First-principles data

Calculations on Ti$_{3}$Pt [#223] with EAM (force field) yield a unit-cell volume (8 atoms) of 137.4 Å³ and a volume per atom of 17.18 Å³.
With DFT-r2SCAN, we obtain for Fe7Co4Ga [P-1] a unit-cell volume (Z = 1) of 139.8 Å³ and a volume per atom of 11.65 Å³.
Calculations on LaAuSTe [#166] with rVV10 yield a unit-cell volume (hexagonal axes) of 706.2 Å³, a number of formula units Z of 6 and a volume per atom of 29.43 Å³.
With DFT-PBEsol, we obtain for rock-salt NaF [Fm-3m] a unit-cell volume (Z = 4) of 100.0 Å³.
With PET-MAD-S 1.6 (machine-learned potential), we obtain for TlAlPo$_{2}$ [#140] a unit-cell volume of 555.7 Å³, a number of formula units Z of 4 and a volume per atom of 34.73 Å³.
Calculations on delafossite AgInO$_{2}$ [#166] with DFT-r2SCAN yield a unit-cell volume (hexagonal axes) of 177.0 Å³ and a number of atoms in the cell of 12.
With MACE-MPA-0+D3(BJ) (machine-learned potential), we obtain for Na$_{3}$Ba$_{3}$As$_{2}$Bi [#189] a unit-cell volume (Z = 1) of 280.0 Å³.
Calculations on Y4Zr3TaAs4 [C2/m] with DFT-r2SCAN yield a unit-cell volume of 520.8 Å³ and a number of formula units Z of 2.
With r2SCAN+U+rVV10, we obtain for VSbO4Se [P21] a unit-cell volume (70 atoms) of 1040 Å³.
Calculations on La$_{2}$NiCu [#38] with DFT-HSE06 yield a unit-cell volume of 196.6 Å³ and a number of atoms in the cell of 8.
Calculations on MgCuAgI$_{4}$ [#82] with PBEsol+D3(BJ) yield a unit-cell volume of 440.9 Å³, a number of formula units Z of 2 and a volume per atom of 31.49 Å³.
Calculations on WMoS$_{2}$Se$_{2}$ [#187] with PET-OMAD-S+D3(BJ) (machine-learned potential) yield a unit-cell volume of 104.9 Å³ and a number of formula units Z of 1.
With DFT-r2SCAN, we obtain for SbAsO$_{4}$ [#14] a unit-cell volume of 340.1 Å³ and a number of formula units Z of 4.
Calculations on BaZnSn$_{2}$F$_{8}$ [#2] with r2SCAN+rVV10 yield a unit-cell volume of 184.0 Å³ and a number of atoms in the cell of 12.
With DFT-r2SCAN, we obtain for KTa$_{2}$Co$_{2}$BiSb$_{2}$ [#156] a unit-cell volume of 183.1 Å³ and a number of atoms in the cell of 8.
Calculations on TaN [#187] with DFT-PBE yield a unit-cell volume of 21.88 Å³ and a number of formula units Z of 1.